tin selenohypodiphosphate (Sn<sub>2</sub>P<sub>2</sub>Se<sub>6</sub>) [P2<sub>1</sub>/c, no. 14], geometry optimized at the r²SCAN+rVV10 level by r2SCAN+rVV10 with independent particles and HSE06's gap, where absorption reaches 1 per μm (remark: by direct transitions alone, 0.29 eV above the indirect gap) -> calculated optical (excitonic) gap 2.00 eV; vs observed: band gap = 1.73 eV (single crystal)